Simulation summary

CuGa5Ti2O12 (Pbam, no. 55) by r2SCAN -> unit cell volume 438.4 Å³, number of formula units Z 2
Tl2SbBi (I-42d) by PET-MAD-S 1.6 (machine-learned potential) -> volume of the unit cell 623.1 Å³, number of atoms in the cell 16
MgSn2ZnO4 (P4/nmm, no. 129) by r2SCAN+D3(BJ) -> volume of the conventional unit cell 230.8 Å³, number of formula units Z 2
CuZr (Pm-3m) by PBE -> cell volume (2 atoms) 35.00 Å³
ZnAl2SiN4 (I-4, no. 82) by r2SCAN -> cell volume V (Z = 2) 164.8 Å³
ordered SnS1.5Se0.5 (Ima2, no. 46) by SevenNet-0 (machine-learned potential) -> unit-cell volume (24 atoms) 609.4 Å³, volume per atom 25.39 Å³
Mn2FePt2CoAl2 (P-4m2, no. 115) by r2SCAN (remark: doubtful) -> cell volume V 107.8 Å³, number of atoms in the cell 8
LaZn3Si (Fmm2, no. 42) by r2SCAN -> volume of the unit cell (Z = 4) 374.9 Å³